formula, space group, theory, remark, result
Ba4Tl3InAs4, Cm, r2SCAN, -, unit cell volume (24 atoms) 817.6 Å³
Ti2Ge3Si, C222_1, r2SCAN, -, unit-cell volume 368.4 Å³; number of formula units Z 4
Ba2SnGeO6, R-3m, r2SCAN, -, unit cell volume (hexagonal axes) 1226 Å³; number of formula units Z 9
MgWRu2, P4/mmm, MS-PBEl, -, unit cell volume 59.77 Å³; number of formula units Z 1; volume per atom 14.94 Å³
Cs4(OH)I3, P4mm, r2SCAN, -, unit cell volume 377.1 Å³; number of atoms in the cell 9
Li2PNbS6, R3, PBE+D3(BJ), -, unit cell volume (hexagonal axes) 583.9 Å³; number of formula units Z 3
Rh3PtGaSi3, R3, PBE, -, conventional cell volume (hexagonal axes) 330.5 Å³; number of atoms in the cell 24; volume per atom 13.77 Å³
GaAl3InBP6, Cm, PET-MAD-S 1.6+D3(BJ) (machine-learned potential), -, cell volume V 467.6 Å³; number of formula units Z 2
Rb2AgAlCl6, Fm-3m, PET-OMAD-S (machine-learned potential), -, unit cell volume (40 atoms) 998.7 Å³; volume per atom 24.97 Å³
Sr2Cu3S4O, Imm2, PBEsol, -, unit cell volume 360.2 Å³; number of atoms in the cell 20
CoTi2Te4, C2/m, r²SCAN+rVV10, -, unit cell volume (Z = 2) 308.7 Å³; volume per atom 22.05 Å³
HfZn3AlGa2, C2/m, PBEsol, -, volume of the unit cell (14 atoms) 244.5 Å³; volume per atom 17.47 Å³
Hf9Pd11, I4/m, MACE-MPA-0 (machine-learned potential), -, unit-cell volume 726.1 Å³; number of atoms in the cell 40
orthorhombic V2C, -, HSE06+D3, -, volume of the conventional unit cell (12 atoms) 121.8 Å³
Ir2S3, Pbcn, r2SCAN, -, volume of the unit cell (20 atoms) 317.5 Å³
La2MnTiO6, Fm-3m, r2SCAN, doubtful, unit cell volume 498.3 Å³; number of formula units Z 4; volume per atom 12.46 Å³
Ti2O, Pnnm, r²SCAN+SOC, -, unit cell volume (6 atoms) 72.26 Å³
CeVF6, C2/m, r²SCAN+U, -, unit cell volume (Z = 2) 290.1 Å³
Sc2TiVO6, R3, PBEsol, not the ground state, unit cell volume (hexagonal axes) 321.7 Å³; number of formula units Z 3
LiCaGaN2, P21/c, r2SCAN, -, volume of the conventional unit cell 234.2 Å³; number of formula units Z 4; volume per atom 11.71 Å³
WSnSe2Te2, P3m1, rVV10, -, unit cell volume 162.4 Å³; number of formula units Z 1
VMnAl2, F-43m, HSE06, -, unit cell volume 199.7 Å³; number of formula units Z 4
UPo3, P21/m, r²SCAN+rVV10, -, volume of the unit cell 291.0 Å³; number of formula units Z 2; volume per atom 36.38 Å³
Sc2Rh2Zn15, R-3m, r2SCAN, -, unit cell volume (hexagonal axes) 847.6 Å³; number of atoms in the cell 57